## Al<sub>4</sub>RuCo<sub>2</sub> (R3m, no. 160)
DFT-HSE06 results
total magnetic moment per atom: 0.58 Bohr magnetons per atom

## Sn<sub>2</sub>RhCr (P-3m1, no. 164)
DFT-r2SCAN results
total magnetic moment per atom: 0.00 Bohr magnetons per atom

## GaPt<sub>3</sub>Si<sub>5</sub> (Imm2, no. 44)
DFT-r2SCAN results
total magnetic moment per atom: 0.00 Bohr magnetons per atom

## SnGa<sub>2</sub>Y<sub>5</sub> (I4/mcm, no. 140)
DFT-r2SCAN results
total magnetic moment per atom: 0.10 Bohr magnetons per atom

## La2AgPtO6 (C2/m)
DFT-r2SCAN results
total magnetic moment per atom: 0.00 Bohr magnetons per atom

## Ti3Au2Al (P4/mmm)
DFT-r2SCAN results
total magnetic moment per atom: 0.14 Bohr magnetons per atom

## Rh<sub>2</sub>PtCdO<sub>6</sub> (Cmmm, no. 65)
DFT-r2SCAN results
total magnetic moment per atom: 0.15 Bohr magnetons per atom

## SnVSSe<sub>3</sub> (Cm, no. 8), constrained to the ZrSnSSe<sub>3</sub> lattice
r²SCAN+rVV10 results
total magnetic moment per atom: 0.17 Bohr magnetons per atom

## BiSnNi<sub>3</sub> (Pnma, no. 62)
r²SCAN+rVV10 results
total magnetic moment per atom: 0.00 Bohr magnetons per atom

## MoPaK<sub>2</sub>O<sub>6</sub> (I4/mmm, no. 139)
DFT-r2SCAN results
total magnetic moment per atom: 0.00 Bohr magnetons per atom

## Co<sub>6</sub>CaSb<sub>4</sub> (P-6m2, no. 187)
DFT-r2SCAN results
total magnetic moment per atom: 0.59 Bohr magnetons per atom

## Mn<sub>3</sub>AgNi (Cm, no. 8)
DFT-PBEsol results
total magnetic moment per atom: 2.22 Bohr magnetons per atom

## RuTi<sub>15</sub>Pb<sub>16</sub>O<sub>48</sub> (I4/mmm, no. 139)
r²SCANh results
remark: the magnetic order is undecided
total magnetic moment per atom: 0.03 Bohr magnetons per atom

## RuCu<sub>6</sub>O<sub>8</sub> (P-1, no. 2)
DFT-r2SCAN results
remark: the magnetic order is undecided
total magnetic moment per atom: 0.00 Bohr magnetons per atom

## RuCaO<sub>4</sub> (I4<sub>1</sub>/a, no. 88)
LAK results
remark: not the ground state
total magnetic moment per atom: 0.33 Bohr magnetons per atom

## orthorhombic Rh3ErGe2 (Imma, no. 74)
DFT-r2SCAN results
remark: 4f moments left out
total magnetic moment per atom: 0.00 Bohr magnetons per atom

## MgTeO<sub>4</sub> (P2<sub>1</sub>/c, no. 14)
HSE06+D3 results
total magnetic moment per atom: 0.00 Bohr magnetons per atom

## V<sub>2</sub>TiO<sub>4</sub> (Fd-3m, no. 227)
r²SCAN+U+rVV10 results
total magnetic moment per atom: 0.00 Bohr magnetons per atom

## InAgGeSe<sub>4</sub> (I-4, no. 82)
DFT-HSE06 results
total magnetic moment per atom: 0.00 Bohr magnetons per atom

## U<sub>3</sub>K<sub>4</sub>Se<sub>9</sub> (P321, no. 150)
r²SCAN+rVV10 results
total magnetic moment per atom: 0.00 Bohr magnetons per atom

## La8YGa7O24 (R-3)
DFT-HSE06 results
total magnetic moment per atom: 0.00 Bohr magnetons per atom

## Fe3Zn (Fm-3m)
optPBE-vdW results
total magnetic moment per atom: 1.75 Bohr magnetons per atom

## Co<sub>5</sub>LiF<sub>12</sub> (Cmmm, no. 65)
r²SCAN+U results
total magnetic moment per atom: 0.22 Bohr magnetons per atom

## Ba<sub>4</sub>As<sub>3</sub> (I-43d, no. 220)
r²SCAN+rVV10 results
total magnetic moment per atom: 0.05 Bohr magnetons per atom